Computed values

Compound	Symmetry	System	Functional	Remark	Result
tetragonal Rb3AuH6	I4/mmm	-	r2SCAN	-	electron effective mass m* 0.39 m₀
tetragonal GdScSb	P4/nmm	-	r2SCAN+rVV10	metallic, and in good metals electrons carry most of the heat	K/μ 1.89; P-wave velocity V_P 4.24 km s⁻¹; v_t 2.36 km s⁻¹; Debye sound velocity v_D 2.63 km s⁻¹; θ_D 264 K; glass limit of κ_lat 0.57 W/m·K
triclinic Rb3H3As2O8	P1	-	r2SCAN shifted to the HSE06 gap	-	index of refraction at 28° to the a-axis for a wavelength of 589 nm 1.57; refractive index at 589 nm at 59° to the c axis 1.60; refractive index at 589 nm at 35° to the c axis 1.63
orthorhombic CaBi5	Cmmm	-	r2SCAN+rVV10	-	free-carrier plasma frequency 5.16 eV; root mean square (RMS) electron velocity on the Fermi surface 8.16 ×10⁵ m/s; ρ_0 × λ 16.5 ×10⁻¹⁶ Ω m²; lowest Drude plasma frequency 4.47 eV; maximum Drude plasma frequency 5.75 eV; product of bulk resistivity and mean free path (ρ_0λ) along the optimal axis 14.5 ×10⁻¹⁶ Ω m²
triclinic C11H11NO6	P-1	-	r2SCAN+rVV10 shifted to the HSE06 gap	-	refractive index at 589 nm in a direction 30° from the b axis 1.49; index of refraction at 52° to the a-axis for a wavelength of 589 nm 1.80; refractive index at 589 nm at 30° to the c axis 2.02
tetragonal CaSiP2	P4_12_12	at 300 K	r2SCAN	-	50% thermal conductivity accumulation frequency at 100 nm grain size 68 1/cm; 90% thermal conductivity accumulation frequency at 100 nm grain size 211 1/cm
monoclinic Ta2S5	C2/c	-	PBEsol	-	calculated E_g 0.32 eV
triclinic divanadium trisulfide	P-1	-	r2SCAN	-	second-order elastic constant C45 1.3 GPa; second-order elastic constant C46 1.5 GPa; second-order elastic constant C56 1.6 GPa
hexagonal YNiCu	P-6m2	-	r2SCAN	-	reflectivity (450 nm) 59 %; reflectivity (550 nm) 54 %; reflectivity (633 nm) 59 %; reflectivity (650 nm) 59 %
monoclinic Na2Ag2HfTe4	C2/m	-	r2SCAN+rVV10	-	4d orbital population per Ag atom (occupied states) 9.9; normalized first moment of the occupied Ag 4d projected density of states about E_F -4.78 eV; 5d orbital population per Hf atom (occupied states) 2.7; 5s orbital population per Te atom (occupied states) 1.8; normalized first moment of the occupied Te 5s projected density of states about E_F -11.56 eV; 5p orbital population per Te atom (occupied states) 4.8
Fe2Co4AlGe	Amm2	-	r2SCAN	-	B_0 206 GPa
Sc4CCl6	Pbam	-	r2SCAN	-	ε_2^inter(3 eV) 2.4; ε_2^inter(5 eV) 2.8